formula	functional	density [g/cm³]
LiNbO3-type LiReO3	r²SCAN	8.00